crystal	space group	method	net magnetization [μB per atom]
orthorhombic Ni4Rh3Pt	C222	DFT-r2SCAN	0.83
hexagonal BaTh2Si6	P6/mmm	DFT-r2SCAN	0.00
Ga2S3	Imm2	DFT-PBEsol	0.00
NaBaPo3	Cmcm	r²SCAN+rVV10	0.00
Li2MoAl	P4/nmm	DFT-r2SCAN	0.00
Rb2AgNiF5	P4/mmm	r²SCAN+U	0.00
tetragonal Mg2MnAsN	P4/mmm	DFT-r2SCAN	0.00
cubic RhAuAl2	Fm-3m	DFT-r2SCAN	0.00
rhombohedral ScAsO3	R3c	r²SCAN+D4	0.00
quadruple perovskite CeCu3Mn4O12	-	DFT-r2SCAN	0.55
LuBi2O4Cl	P4/mmm	DFT-HSE06	0.00
cubic Tl3InCl6	Fm-3m	r²SCAN+rVV10	0.00
hexagonal Sc2Tc3Si	P6_3/mmc	DFT-r2SCAN	0.00
Li7Ir2Pb	Cmmm	DFT-r2SCAN	0.00
orthorhombic TlMgBr3	Pnma	HSEsol	0.00
tetragonal Cs2AuCl	P4/mmm	r²SCAN+rVV10	0.00